Cr2YLiO8 [I-4m2, #119] / r²SCAN / 4d-projected electron count per Y site in the occupied bands: 1.1 / occupied Y 4d band center relative to the valence band maximum: -2.85 eV / 3d-projected electron count per Cr site in the occupied bands: 3.9 / occupied Cr 3d band center relative to the valence band maximum: -3.74 eV / 2p-projected electron count per O site in the occupied bands: 4.7 / occupied O 2p band center relative to the valence band maximum: -2.11 eV
Ga7AgBa2 [P-4m2, #115] / r²SCAN / 5p-projected electron count per Ba site in the occupied bands: 5.9 / E_F-referenced center of mass of the occupied Ba 5p partial DOS: -13.52 eV / 4d-projected electron count per Ag site in the occupied bands: 9.8 / E_F-referenced center of mass of the occupied Ag 4d partial DOS: -5.02 eV / 4s-projected electron count per Ga site in the occupied bands: 1.2 / E_F-referenced center of mass of the occupied Ga 4s partial DOS: -6.27 eV
BiGaAu5 [P4/mmm, #123] / r²SCAN / 6s-projected electron count per Bi site in the occupied bands: 1.9 / E_F-referenced center of mass of the occupied Bi 6s partial DOS: -11.08 eV / 6p-projected electron count per Bi site in the occupied bands: 3.2 / E_F-referenced center of mass of the occupied Bi 6p partial DOS: -3.41 eV
CuHgSCl [Pmma] / r2SCAN+rVV10 / 3d-projected electron count per Cu site in the occupied bands: 9.8 / occupied Cu 3d band center relative to the valence band maximum: -1.40 eV / 5d-projected electron count per Hg site in the occupied bands: 9.9 / occupied Hg 5d band center relative to the valence band maximum: -7.37 eV / 3p-projected electron count per S site in the occupied bands: 4.8 / occupied S 3p band center relative to the valence band maximum: -4.38 eV
Cr3Li3GeO8 [R-3m, #166] / r2SCAN+U / 2p-projected electron count per O site in the occupied bands: 5.1 / occupied O 2p band center relative to the valence band maximum: -3.40 eV
NaBiP2S6 [P1] / r²SCAN / 6s-projected electron count per Bi site in the occupied bands: 2.0 / occupied Bi 6s band center relative to the valence band maximum: -9.93 eV / 6p-projected electron count per Bi site in the occupied bands: 2.1 / 3p-projected electron count per P site in the occupied bands: 2.9 / 3p-projected electron count per S site in the occupied bands: 4.6 / occupied S 3p band center relative to the valence band maximum: -2.14 eV
AgZn6Ga [Amm2] / r²SCAN / 4p-projected electron count per Ga site in the occupied bands: 3.3 / E_F-referenced center of mass of the occupied Ga 4p partial DOS: -4.03 eV
Pt3PdMg4 [R-3m, #166] / r²SCAN / 4d-projected electron count per Pd site in the occupied bands: 9.6 / E_F-referenced center of mass of the occupied Pd 4d partial DOS: -3.24 eV / 5d-projected electron count per Pt site in the occupied bands: 9.4 / E_F-referenced center of mass of the occupied Pt 5d partial DOS: -3.38 eV
Zn2Rh [Cmcm, #63] / r²SCAN / 4d-projected electron count per Rh site in the occupied bands: 8.8 / E_F-referenced center of mass of the occupied Rh 4d partial DOS: -2.22 eV / 3d-projected electron count per Zn site in the occupied bands: 10 / E_F-referenced center of mass of the occupied Zn 3d partial DOS: -7.28 eV
PdRhRuNb [Pmmm, #47] / r²SCAN / 4d-projected electron count per Nb site in the occupied bands: 4.0 / E_F-referenced center of mass of the occupied Nb 4d partial DOS: -3.13 eV / 4d-projected electron count per Ru site in the occupied bands: 7.3 / E_F-referenced center of mass of the occupied Ru 4d partial DOS: -2.51 eV / 4d-projected electron count per Rh site in the occupied bands: 8.2 / E_F-referenced center of mass of the occupied Rh 4d partial DOS: -3.00 eV
BiSn5Mg6 [Immm, #71] / r²SCAN / 6p-projected electron count per Bi site in the occupied bands: 4.0 / E_F-referenced center of mass of the occupied Bi 6p partial DOS: -3.22 eV
Ga3Mn2Ti3 [P-62m, #189] / r²SCAN / 3d-projected electron count per Ti site in the occupied bands: 3.0 / E_F-referenced center of mass of the occupied Ti 3d partial DOS: -1.72 eV / 3d-projected electron count per Mn site in the occupied bands: 5.7 / E_F-referenced center of mass of the occupied Mn 3d partial DOS: -2.56 eV / 4s-projected electron count per Ga site in the occupied bands: 1.2 / E_F-referenced center of mass of the occupied Ga 4s partial DOS: -6.84 eV
Ca2TaIr4Ga3 [P-4m2] / r²SCAN / 5d-projected electron count per Ta site in the occupied bands: 3.8 / E_F-referenced center of mass of the occupied Ta 5d partial DOS: -3.07 eV / 5d-projected electron count per Ir site in the occupied bands: 8.2 / E_F-referenced center of mass of the occupied Ir 5d partial DOS: -2.72 eV / 4s-projected electron count per Ga site in the occupied bands: 1.3 / E_F-referenced center of mass of the occupied Ga 4s partial DOS: -7.10 eV
WTiAgO6 [C2/c, #15] / r²SCAN / 4d-projected electron count per Ag site in the occupied bands: 9.4 / occupied Ag 4d band center relative to the valence band maximum: -2.73 eV / 3d-projected electron count per Ti site in the occupied bands: 1.9 / occupied Ti 3d band center relative to the valence band maximum: -3.79 eV / 5d-projected electron count per W site in the occupied bands: 3.0 / occupied W 5d band center relative to the valence band maximum: -4.94 eV
ZnAu3Sc4 [R-3m, #166] / r²SCAN / 3d-projected electron count per Sc site in the occupied bands: 1.9 / E_F-referenced center of mass of the occupied Sc 3d partial DOS: -2.24 eV / 5d-projected electron count per Au site in the occupied bands: 9.6 / E_F-referenced center of mass of the occupied Au 5d partial DOS: -5.28 eV / 3d-projected electron count per Zn site in the occupied bands: 9.9 / E_F-referenced center of mass of the occupied Zn 3d partial DOS: -7.37 eV
LiNbO3-type ZnPbO3 / r²SCAN / 2p-projected electron count per O site in the occupied bands: 5.0 / occupied O 2p band center relative to the valence band maximum: -2.39 eV